Simulation summary

crystal; space group; functional; result
monoclinic potassium tetrachloroplumbate(II) (K2PbCl4); No. 12; PET-OMAD-S (machine-learned potential); "volume of the conventional unit cell 430.2 Å³; number of formula units Z 2"
tetragonal Ag2InAlTe4; No. 82; revTPSS; "volume of the unit cell 513.0 Å³; number of atoms in the cell 16; volume per atom 32.06 Å³"
TiHf2Ga; P4/mmm; r2SCAN; unit cell volume (Z = 1) 74.32 Å³
monoclinic ordered Mg3Sb0.5As1.5; No. 8; optB88-vdW; volume of the conventional unit cell (20 atoms) 461.9 Å³
β-brass (CuZn); Pm-3m; PBE; "cell volume 25.81 Å³; number of formula units Z 1"
triclinic C12H16Cl2AgN4O8; No. 2; r2SCAN+D3(BJ); volume of the conventional unit cell (43 atoms) 417.5 Å³
tetragonal ThMn2Ge2; No. 139; r2SCAN; "unit cell volume 188.6 Å³; number of formula units Z 2"
cubic Pb3SiO; No. 221; MACE-MPA-0 (machine-learned potential); volume of the unit cell (Z = 1) 124.5 Å³